{"formula": "Ba1 O6 Sr1 Zr2", "sg": "P4/mmm, No. 123", "xc": "DFT (PBE)", "unit-cell volume [Å³]": 148.3, "number of atoms in the cell": 10}
{"formula": "Br1 F2 N1 Y2", "sg": "P-6m2, No. 187", "xc": "PET-OMAD-S (machine-learned potential)", "unit cell volume (Z = 2) [Å³]": 207.9}
{"formula": "Ag2 Ga1 In1 Te4", "sg": "I-4, No. 82", "xc": "DFT (r2SCAN)", "unit-cell volume [Å³]": 517.5, "number of formula units Z": 2, "volume per atom [Å³]": 32.34}
{"formula": "Cd5 Hg2 S6 Se1", "sg": "Imm2, No. 44", "xc": "hybrid DFT (HSE06)", "unit cell volume (28 atoms) [Å³]": 730.8}
{"formula": "cubic hafnium oxide", "sg": "Fm-3m, No. 225", "xc": "DFT (r2SCAN)", "unit-cell volume (Z = 4) [Å³]": 127.5}
{"formula": "Al3 C1", "sg": "P-3, No. 147", "xc": "DFT (r2SCAN)", "volume of the conventional unit cell [Å³]": 990.7, "number of atoms in the cell": 72}
{"formula": "Ca1 Ga2 Nd2 O7", "sg": "Cmc21, No. 36", "xc": "DFT (r2SCAN)", "unit cell volume [Å³]": 588.5, "number of atoms in the cell": 48}
{"formula": "TaCo2Al", "sg": "Fm-3m", "xc": "DFT (r2SCAN)", "cell volume (16 atoms) [Å³]": 207.5}